First-principles data

| crystal | symmetry | method | result |
|---|---|---|---|
| Ti₂NbIr | P4₂/mmc | SevenNet-l3i5 (machine-learned potential) | unit cell volume (Z = 2) 131.0 Å³ |
| HoSbBr₆ | C2 | r2SCAN+rVV10 | unit cell volume (Z = 2) 540.3 Å³ |
| Pr₄O₄(AsO₄)Br | P4₂/m | r2SCAN | unit cell volume (56 atoms) 943.0 Å³ |
| TiV₂O₆ | Pmn2₁ | r2SCAN+U | unit cell volume 182.0 Å³; number of atoms in the cell 18 |
| Ga3Al2AsSb4 | R3m | LDA | unit cell volume (hexagonal axes) 808.0 Å³; number of formula units Z 3 |
| CdZnSSe | P3m1 | Stillinger-Weber (force field) | unit cell volume 95.29 Å³; number of formula units Z 1 |
| rutile CrO₂ | P4₂/mnm | r2SCAN+D3 | unit cell volume 56.10 Å³; number of formula units Z 2 |
| Al₅P₂Sb₃ | Imm2 | HSE06 | unit cell volume 508.6 Å³; number of formula units Z 2 |
| MgTlO₆I | P312 | SevenNet-0 (machine-learned potential) | unit cell volume (9 atoms) 113.8 Å³ |
| SrGaAlS₄ | P4/nbm | BLYP | unit cell volume 363.8 Å³; number of atoms in the cell 14; volume per atom 25.99 Å³ |
| Sc₃ZrSn₂ | P4̄m2 | PBEsol | unit cell volume 137.5 Å³; number of formula units Z 1; volume per atom 22.92 Å³ |
| MgZn₃O₄ | Pc | r2SCAN | unit cell volume 189.7 Å³; number of atoms in the cell 16 |
| TaZnGa | P4₁22 | r2SCAN | unit cell volume 177.5 Å³; number of formula units Z 4 |
| Lu₂Pt | P3̄m1 | r2SCAN | unit cell volume 82.86 Å³; number of formula units Z 1 |
| PtSi2 | Fm-3m | r2SCAN | unit cell volume (Z = 4) 191.6 Å³; volume per atom 15.97 Å³ |
| NbTi₂AlB | P4/mmm | LDA | unit cell volume (5 atoms) 75.48 Å³ |
| Lu5Sb3S | P63/mcm | PBEsol | unit cell volume (18 atoms) 409.1 Å³ |
| Ag₃AsSe₄ | Pmn2₁ | PBEsol | unit cell volume 387.3 Å³; number of atoms in the cell 16; volume per atom 24.21 Å³ |
| TiSnO₃ | P3̄1m | r2SCAN | unit cell volume (10 atoms) 219.6 Å³; volume per atom 21.96 Å³ |
| BaRh₂P₂ | I4/mmm | PET-MAD-S 1.6 (machine-learned potential) | unit cell volume 199.9 Å³; number of atoms in the cell 10 |
| Cu₆TiO₈ | I422 | r2SCAN | unit cell volume 369.0 Å³; number of formula units Z 2 |
| Li₂CdGeSe₄ | I4̄2m | r2SCAN | unit cell volume (Z = 2) 361.6 Å³; volume per atom 22.60 Å³ |
| In₅SnBi₃Te | P1 | MACE-MPA-0+D3(BJ) (machine-learned potential) | unit cell volume 368.9 Å³; number of formula units Z 1 |
| Hg₄SSeTe₂ | I4̄2m | PBEsol0+SOC | unit cell volume 476.6 Å³; number of formula units Z 2 |